Calculated properties

Ag2BrCl (space group P4/mmm); r2SCAN+rVV10; magnetic moment: 0.00 μB per formula unit
LaVI5O16 (space group P21/c); HSE; net magnetic moment: 1.00 μB/formula unit
Mn$_5$Li$_6$O$_{12}$ (space group C2); r²SCAN; magnetic moment per formula unit: 17.00 μB
Al$_3$MnSc$_3$Si$_2$ (space group P-62m); GGA-PBEsol (remark: not the ground state); total spin moment per formula unit: 1.25 μB
B$_5$As$_4$P (space group R3m); HSE06+D3; total magnetization: 0.00 μB per formula unit
antiperovskite HgMn$_3$N (space group Pm-3m); LDA (VWN) (remark: not the ground state); magnetic moment: 9.22 μB/formula unit
Ga$_6$V$_5$Hf (space group Cmmm); r²SCAN; magnetic moment: 0.00 μB/formula unit
CoK$_2$I$_3$Br (space group P2$_1$/m); r2SCAN+U+rVV10; magnetic moment per formula unit: 0.00 μB
VClBr$_3$ (space group Pmn2$_1$); mBEEF (remark: another spin order may be lower); net magnetic moment: 1.0 μB per formula unit
BeCaPF (space group P4/nmm); HSE; net moment per formula unit: 0.00 μB
Be$_3$MgO$_4$ (space group P6$_3$mc); r²SCAN; total spin moment: 0.00 μB per formula unit
Rh$_2$Mn$_2$Sb (space group P4/nmm); r²SCAN; total magnetic moment: 9.16 μB/formula unit
Zr2CoOs (space group Fm-3m); r²SCAN; net magnetic moment: 1.1 μB per formula unit
AlNi$_2$KO$_6$ (space group R-3); r2SCAN+rVV10; total spin moment: 0.00 μB/formula unit
TiWSn2 (space group P-1); r²SCAN; magnetic moment: 0.00 μB/formula unit
VTa$_2$O$_6$ (space group P4$_2$/mnm); mBEEF (remark: not the ground state); net magnetic moment: 3.00 μB per formula unit
Fe$_3$MnCs$_4$O$_8$ (space group P2$_1$/m); HSE; net magnetic moment: 0.00 μB per formula unit
Li4CaZn (space group P-6m2); r²SCAN; magnetic moment per formula unit: 0.00 μB
B19 AuTi (space group Pmma); MS2 (remark: other calculations of this phase find no net moment); net moment per formula unit: 1.11 μB
PtLaSi (space group P6$_3$/mmc); r²SCAN; net magnetic moment: 0.00 μB/formula unit
YbKO$_2$ (space group R-3m); r²SCAN; total spin moment per formula unit: 1.0 μB
TiNbMo (space group I4mm); r²SCAN; magnetic moment per formula unit: 0.00 μB
Co$_2$Ba$_6$ON$_6$ (space group R-3); r²SCAN; total spin moment: 6.0 μB/formula unit
Hg$_3$Cs$_2$Te$_4$ (space group P4$_2$/mbc); r2SCAN+rVV10; total magnetic moment per formula unit: 0.00 μB